Simulation summary

Q: What does r2SCAN+U+rVV10 give for monoclinic NaFeCl3 (space group P21/m, #11)?
A: The energy separation to the next valence band of the same spin is 0.00 eV.

Task: estimate the r2SCAN result for triclinic Li2AgHgF8 (space group P-1, #2).
Answer: energy separation to the next valence band of the same spin 0.41 eV

Task: estimate the r2SCAN+U result for La2CoPdO6 (space group P21/c).
Answer: energy separation to the next valence band of the same spin 0.05 eV

Task: estimate the r2SCAN result for tetragonal GdSeF (space group P4/nmm, #129).
Answer: energy separation to the next valence band of the same spin 0.00 eV

Q: What does r2SCAN+U give for orthorhombic Cu2MnCl4 (space group Cmmm, #65)?
A: The energy separation to the next valence band of the same spin is 0.00 eV.

Q: What does r2SCAN+U give for orthorhombic CuNiF4 (space group Cmmm, #65)?
A: The energy separation to the next valence band of the same spin is 1.15 eV and the E_VBM − E_VBM(opposite spin) is 0.61 eV.

Q: What does r2SCAN give for tetragonal KBaAmO4 (space group I4mm, #107)?
A: The energy separation to the next valence band of the same spin is 0.01 eV.

Task: estimate the r2SCAN+U result for trigonal CsNaWF6 (space group P-31c, #163).
Answer: energy separation to the next valence band of the same spin 0.00 eV

Task: estimate the r2SCAN result for Rb3Ru2O6 (space group R3).
Answer: energy separation to the next valence band of the same spin 0.00 eV

Q: What does r2SCAN give for Gd2Ta2O7Cl2 (space group C2/m)?
A: The energy separation to the next valence band of the same spin is 0.00 eV.

Task: estimate the r2SCAN+U result for NaSrVF6 (space group P312).
Answer: energy separation to the next valence band of the same spin 0.00 eV

Q: What does r2SCAN+rVV10 give for tetragonal CsCuPS4 (space group I4/mcm, #140)?
A: The energy separation to the next valence band of the same spin is 0.00 eV.

Task: estimate the r2SCAN+U+rVV10 result for RbFe2Cl6 (space group C2).
Answer: energy separation to the next valence band of the same spin 0.00 eV

Task: estimate the r2SCAN result for monoclinic EuLuF5 (space group C2/c, #15).
Answer: energy separation to the next valence band of the same spin 0.00 eV

Q: What does r2SCAN+rVV10 give for tetragonal manganese selenide (space group P4/nmm, #129)?
A: The energy separation to the next valence band of the same spin is 0.54 eV.

Task: estimate the r2SCAN result for orthorhombic RbLiPu2S4 (space group Cmcm, #63).
Answer: energy separation to the next valence band of the same spin 0.23 eV